Within r2SCAN+rVV10, MgI₂(0001)/Rb₂PtS₂(011) is found to have a work of separation per unit area of 0.215 J/m^2, a shortest film–substrate distance of 3.59 angstrom and an interface dipole of 0.214 eV.

Within r2SCAN+rVV10, SrAu₂O₄(100)/ZnO(101̄0) is found to have a work of separation per unit area of 1.44 J/m^2, a shortest film–substrate distance of 1.95 angstrom and an interface dipole of 0.000598 eV.

Sn(110)/RuB₂(100), coincidence cell 2 was studied in r2SCAN+rVV10, where its work of separation per unit area equals 2.13 J/m^2, its shortest film–substrate distance equals 2.56 angstrom and its Φ(Sn) − Φ(RuB₂) equals -0.613 eV.

Within r2SCAN+rVV10, Mo₂B(211)/LiAlSi(110) (remark: this method failed a lab check: work of separation) is found to have a work of separation per unit area of 3.04 J/m^2.